compound & space group & functional & result \\
\hline
FeB-type MnB & Pnma & DFT-PBEsol & majority-spin plasma energy 2.0 eV; N(E_F) for majority spin 0.41 per eV per atom; λ_ep for majority-spin carriers 0.42; transport EPC parameter in the majority spin channel 0.43; spin-resolved plasma frequency (minority channel) 3.0 eV; minority-spin density of states at the Fermi level 0.19 per eV per atom \\
Nb₃SiC & No. 63 & DFT-r2SCAN & ħω_p,a 2.9 eV; Drude plasma frequency along b 3.2 eV; ħω_p,c 4.7 eV \\
praseodymium molybdenum carbide (Pr₂MoC₂) & No. 136 & DFT-r2SCAN & ħω_p,a 2.5 eV; ħω_p,c 1.1 eV \\
CaPdIn4 & Cmcm & DFT-r2SCAN & ħω_p,a 6.0 eV; Drude plasma frequency along b 4.5 eV; ħω_p,c 5.1 eV \\